Computed values

LaPN2 in C2/c, #15; r²SCAN; La 5d electron count per atom (filled states): 1.3; band center ε_5d − E_VBM of occupied La states: -3.19 eV; La 4f electron count per atom (filled states): 0.2; band center ε_4f − E_VBM of occupied La states: -2.14 eV; P 3p electron count per atom (filled states): 2.1; band center ε_3p − E_VBM of occupied P states: -4.04 eV
Ni2AuIn in I-4m2; r²SCAN; Ni 3d electron count per atom (filled states): 9.0; occupied Ni 3d band centre relative to EF: -1.30 eV; Au 5d electron count per atom (filled states): 9.6; occupied Au 5d band centre relative to EF: -5.35 eV; In 5s electron count per atom (filled states): 1.3; occupied In 5s band centre relative to EF: -6.81 eV
MgAlCrS4 in Imma, #74; r²SCAN; Al 3p electron count per atom (filled states): 1.7; Cr 3d electron count per atom (filled states): 4.6; band center ε_3d − E_VBM of occupied Cr states: -1.60 eV; S 3p electron count per atom (filled states): 4.9; band center ε_3p − E_VBM of occupied S states: -2.32 eV
AgIn5O8 in F-43m, #216; r²SCAN; Ag 4d electron count per atom (filled states): 9.6; occupied Ag 4d band centre relative to EF: -1.35 eV; In 5s electron count per atom (filled states): 0.6; occupied In 5s band centre relative to EF: -5.98 eV; In 5p electron count per atom (filled states): 0.7; occupied In 5p band centre relative to EF: -4.28 eV
NiW3(PO4)6 in P1, #1; r2SCAN+U; Ni 3d electron count per atom (filled states): 8.1; band center ε_3d − E_VBM of occupied Ni states: -2.43 eV; W 5d electron count per atom (filled states): 3.2; band center ε_5d − E_VBM of occupied W states: -6.24 eV; P 3p electron count per atom (filled states): 1.0; band center ε_3p − E_VBM of occupied P states: -6.83 eV
Ba2Ni5Ge4 in C2/m, #12; r²SCAN; Ge 4p electron count per atom (filled states): 3.4; occupied Ge 4p band centre relative to EF: -3.10 eV
PbPa2Se6 in P-31m, #162; r2SCAN+rVV10; Pb 6s electron count per atom (filled states): 1.9; band center ε_6s − E_VBM of occupied Pb states: -7.62 eV; Pb 6p electron count per atom (filled states): 1.5; Pa 6d electron count per atom (filled states): 2.7; Pa 5f electron count per atom (filled states): 1.6; band center ε_5f − E_VBM of occupied Pa states: -1.60 eV
NbAu4Zn3 in P4/mmm, #123; r²SCAN; Nb 4d electron count per atom (filled states): 4.4; occupied Nb 4d band centre relative to EF: -2.23 eV; Au 5d electron count per atom (filled states): 9.7; occupied Au 5d band centre relative to EF: -5.16 eV; Zn 3d electron count per atom (filled states): 10; occupied Zn 3d band centre relative to EF: -7.89 eV
Na2CePaSe4 in P2/m; r2SCAN+rVV10; Se 4p electron count per atom (filled states): 4.7; occupied Se 4p band centre relative to EF: -3.77 eV
ordered Rb0.5K2.5Bi in P3m1, #156; r2SCAN+rVV10; Bi 6p electron count per atom (filled states): 4.7; band center ε_6p − E_VBM of occupied Bi states: -0.35 eV
Sr2Pt4BiAs3 in P-4m2, #115; r²SCAN; Pt 5d electron count per atom (filled states): 9.0; occupied Pt 5d band centre relative to EF: -3.38 eV; Bi 6s electron count per atom (filled states): 1.8; occupied Bi 6s band centre relative to EF: -11.32 eV; Bi 6p electron count per atom (filled states): 3.3; occupied Bi 6p band centre relative to EF: -3.87 eV
Rb2PbW3O12 in R-3m, #166; r²SCAN; W 5d electron count per atom (filled states): 3.0; band center ε_5d − E_VBM of occupied W states: -4.18 eV; O 2p electron count per atom (filled states): 4.9; band center ε_2p − E_VBM of occupied O states: -2.24 eV
Rh3Sb2Te2 in P21/c; r²SCAN; Rh 4d electron count per atom (filled states): 8.4; occupied Rh 4d band centre relative to EF: -2.86 eV; Sb 5s electron count per atom (filled states): 1.7; occupied Sb 5s band centre relative to EF: -9.94 eV; Sb 5p electron count per atom (filled states): 3.1; occupied Sb 5p band centre relative to EF: -3.69 eV
Tb2GeB2O8 in Pbcn; r²SCAN; B 2p electron count per atom (filled states): 1.0; band center ε_2p − E_VBM of occupied B states: -5.10 eV; O 2p electron count per atom (filled states): 4.9; band center ε_2p − E_VBM of occupied O states: -2.48 eV
CaLa3Pt3 in R-3, #148; r²SCAN; La 5d electron count per atom (filled states): 2.1; occupied La 5d band centre relative to EF: -2.43 eV; La 4f electron count per atom (filled states): 0.2; occupied La 4f band centre relative to EF: -2.66 eV; Pt 5d electron count per atom (filled states): 9.0; occupied Pt 5d band centre relative to EF: -3.48 eV
Pd3(AsO4)2 in P-1; r²SCAN; O 2p electron count per atom (filled states): 4.9; band center ε_2p − E_VBM of occupied O states: -4.45 eV